Q: What does AMSET without the carriers' screening of phonons (r2SCAN's bands fitted to HSE06's, with spin-orbit coupling) give for ottemannite Sn$_{2}$S$_{3}$ in Pnma, #62?
A: The p-type carrier mobility at 600 K computed with AMSET is 7 cm²/Vs, the maximum p-type power factor at 600 K from AMSET is 6.4 μW/(cm K²), the Seebeck coefficient calculated with AMSET at 600 K and a hole concentration of 10¹⁹ cm⁻³ is 417 μV/K, the ZT_max (p-type, T = 600 K, κ$_{ph}$ assumed) is 0.31, the second-best-axis μ$_{p}$ at 600 K computed with AMSET is 8 cm²/Vs and the polar optical phonon scattering rate of holes in the pure crystal at 600 K is 276.1 per ps.